Calculated properties

When tetragonal N4TiZr3 (space group P4/mmm) is calculated with r²SCAN, the volume of the unit cell is 92.29 Å³ and the number of formula units Z is 1.
When cubic Nb6PtRu (space group Pm-3) is calculated with r²SCAN, the unit cell volume is 137.3 Å³ and the number of formula units Z is 1.
We ran MACE-MPA-0 (machine-learned potential) on rhombohedral BaLi4Sb2 (space group R-3m) and found that its unit cell volume (hexagonal axes) is 514.6 Å³ and its number of atoms in the cell is 21.
When tetragonal SbTiZn5 (space group P4/mmm) is calculated with PET-OMat-S (machine-learned potential), the unit-cell volume (Z = 1) is 125.5 Å³.
We ran r²SCAN on tetragonal AlGaPoSe4 (space group I-4) and found that its unit cell volume is 387.4 Å³ and its number of formula units Z is 2.
When hexagonal Cu3Sn (space group P63/mmc) is calculated with MS1, the cell volume is 109.9 Å³, the number of formula units Z is 2 and the volume per atom is 13.74 Å³.
When wurtzite BeS is calculated with SevenNet-0 (machine-learned potential), the volume of the conventional unit cell (Z = 2) is 57.93 Å³ and the volume per atom is 14.48 Å³.
When tetragonal Cd4O5Sn (space group I4) is calculated with GGA-PBEsol, the unit cell volume (20 atoms) is 270.9 Å³.